formula & symmetry & functional & result \\
\hline
Y$_{2}$Pd$_{5}$Cu$_{5}$ & Pmmm & DFT-r2SCAN & unscreened plasma energy of free electrons 4.32 eV; least unscreened plasma energy over polarisations 3.51 eV; lowest plasmon 8.10 eV; plasmonic quality −ε1/ε2 at 633 nm 0.35; sunlight absorbed by an opaque piece 36 %; daylight through a 10 nm film 22 % \\
MgNiGe & I4/mmm & DFT-r2SCAN & unscreened plasma energy of free electrons 4.74 eV; least unscreened plasma energy over polarisations 2.81 eV; lowest plasmon 16.32 eV; plasmonic quality −ε1/ε2 at 633 nm 0.14; sunlight absorbed by an opaque piece 42 %; daylight through a 10 nm film 34 % \\
Tb$_{3}$Ru$_{2}$Ge$_{3}$ & Cmcm & DFT-r2SCAN & unscreened plasma energy of free electrons 2.17 eV; least unscreened plasma energy over polarisations 1.74 eV; lowest plasmon 16.65 eV; sunlight absorbed by an opaque piece 51 %; daylight through a 10 nm film 32 %; width of hyperbolic range 0.00 eV \\
BaMgAl$_{2}$Si & Imm2 & DFT-r2SCAN & unscreened plasma energy of free electrons 2.51 eV; least unscreened plasma energy over polarisations 1.96 eV; lowest plasmon 11.99 eV; sunlight absorbed by an opaque piece 47 %; daylight through a 10 nm film 21 %; width of hyperbolic range 0.00 eV \\
Ag4Sn & I4/m & DFT-r2SCAN & unscreened plasma energy of free electrons 6.71 eV; least unscreened plasma energy over polarisations 6.58 eV; plasmonic quality −ε1/ε2 at 633 nm 0.99; sunlight absorbed by an opaque piece 25 %; daylight through a 10 nm film 26 %; mean interband ε2 from 800 to 2500 nm 33 \\
Ag$_{12}$ZnAl$_{3}$ & P4/mmm & DFT-r2SCAN & unscreened plasma energy of free electrons 7.75 eV; least unscreened plasma energy over polarisations 7.38 eV; plasmonic quality −ε1/ε2 at 633 nm 1.5; sunlight absorbed by an opaque piece 17 %; daylight through a 10 nm film 37 %; width of hyperbolic range 0.00 eV \\
La2PtAl3 & P63/mmc & DFT-r2SCAN & unscreened plasma energy of free electrons 3.44 eV; least unscreened plasma energy over polarisations 3.09 eV; lowest plasmon 12.75 eV; sunlight absorbed by an opaque piece 41 %; daylight through a 10 nm film 18 %; width of hyperbolic range 0.00 eV \\
Sc$_{6}$SbP$_{3}$S$_{2}$ & C2/m & DFT-r2SCAN & unscreened plasma energy of free electrons 3.97 eV; least unscreened plasma energy over polarisations 3.69 eV; lowest plasmon 17.88 eV; sunlight absorbed by an opaque piece 60 %; daylight through a 10 nm film 45 %; width of hyperbolic range 0.00 eV \\
NdCu₄Al₈ & I4/mmm & DFT-r2SCAN & unscreened plasma energy of free electrons 4.46 eV; least unscreened plasma energy over polarisations 4.38 eV; lowest plasmon 16.01 eV; plasmonic quality −ε1/ε2 at 633 nm 0.09; sunlight absorbed by an opaque piece 34 %; daylight through a 10 nm film 13 % \\
Mg$_{3}$InGa$_{3}$ & C2/m & DFT-r2SCAN & unscreened plasma energy of free electrons 4.47 eV; least unscreened plasma energy over polarisations 3.82 eV; lowest plasmon 12.57 eV; plasmonic quality −ε1/ε2 at 633 nm 0.36; sunlight absorbed by an opaque piece 28 %; daylight through a 10 nm film 10 % \\
MoNi$_{2}$B$_{4}$ & Immm & DFT-r2SCAN & unscreened plasma energy of free electrons 3.76 eV; least unscreened plasma energy over polarisations 3.31 eV; lowest plasmon 23.69 eV; sunlight absorbed by an opaque piece 46 %; daylight through a 10 nm film 26 %; width of hyperbolic range 0.00 eV \\
Ca$_{3}$Au$_{2}$As & P$\bar{3}$m1 & DFT-r2SCAN & unscreened plasma energy of free electrons 3.81 eV; least unscreened plasma energy over polarisations 3.63 eV; lowest plasmon 11.47 eV; sunlight absorbed by an opaque piece 47 %; daylight through a 10 nm film 26 %; width of hyperbolic range 0.00 eV \\
Sr$_{2}$Ga$_{2}$Sn$_{3}$ & C2/m & DFT-r2SCAN & unscreened plasma energy of free electrons 4.05 eV; least unscreened plasma energy over polarisations 2.19 eV; lowest plasmon 12.16 eV; plasmonic quality −ε1/ε2 at 633 nm 0.05; sunlight absorbed by an opaque piece 39 %; daylight through a 10 nm film 21 % \\
Sc$_{2}$MgRh & Fm$\bar{3}$m & DFT-r2SCAN & unscreened plasma energy of free electrons 4.05 eV; lowest plasmon 6.78 eV; sunlight absorbed by an opaque piece 50 %; daylight through a 10 nm film 38 %; mean interband ε2 from 800 to 2500 nm 24 \\
Y$_{2}$In$_{5}$Sn & Pbam & DFT-r2SCAN & unscreened plasma energy of free electrons 5.36 eV; least unscreened plasma energy over polarisations 5.12 eV; lowest plasmon 12.37 eV; plasmonic quality −ε1/ε2 at 633 nm 0.66; sunlight absorbed by an opaque piece 27 %; daylight through a 10 nm film 18 % \\
LaMg$_{2}$ & P6$_{3}$/mmc & DFT-r2SCAN & unscreened plasma energy of free electrons 2.47 eV; least unscreened plasma energy over polarisations 2.25 eV; lowest plasmon 10.63 eV; plasmonic quality −ε1/ε2 at 633 nm 0.74; sunlight absorbed by an opaque piece 32 %; daylight through a 10 nm film 31 % \\